Simulation summary

Task: estimate the r2SCAN+U+rVV10 result for C2H18CoN2O12S2 in P-1.
Answer: n(C 2p) per atom summed over filled states 2.9, C 2p-band center vs. VBM (occupied states) -5.57 eV, n(S 3p) per atom summed over filled states 1.2, S 3p-band center vs. VBM (occupied states) -6.53 eV, n(O 2p) per atom summed over filled states 5.0 and O 2p-band center vs. VBM (occupied states) -3.75 eV